Task: estimate the MACE-MPA-0 (machine-learned potential) result for Ge5SnS5Te (space group P3m1) (remark: doubtful: it relaxed to a cell whose proportions differ from the given one's by over 8%).
Answer: volume of the conventional unit cell 283.0 Å³, number of formula units Z 1 and volume per atom 23.58 Å³

Q: What does DFT-PBE give for trigonal B₃NP₂ (space group P3m1)?
A: The volume of the conventional unit cell (Z = 2) is 118.4 Å³.

Task: estimate the DFT-PBEsol result for TiAl3-type TaGa₃.
Answer: volume of the conventional unit cell 123.1 Å³ and number of atoms in the cell 8

Q: What does DFT-r2SCAN give for tetragonal platinum(II) oxide?
A: The volume of the conventional unit cell is 51.92 Å³ and the number of formula units Z is 2.

Task: estimate the r²SCAN+rVV10 result for monoclinic CaH₄I₂O₁₀·4H₂O (space group C2/c).
Answer: volume of the conventional unit cell 1060 Å³ and number of formula units Z 4

Task: estimate the MACE-MPA-0 (machine-learned potential) result for rhombohedral Li₂TaNbO₆ (space group R3).
Answer: volume of the conventional unit cell (hexagonal axes) 329.3 Å³, number of formula units Z 3 and volume per atom 10.98 Å³

Q: What does DFT-r2SCAN give for trigonal KInS₂ (space group P3m1)?
A: The volume of the conventional unit cell is 105.1 Å³ and the number of formula units Z is 1.

Q: What does DFT-r2SCAN give for orthorhombic Li₂PbPH (space group Cmcm)?
A: The volume of the conventional unit cell is 326.6 Å³ and the number of formula units Z is 4.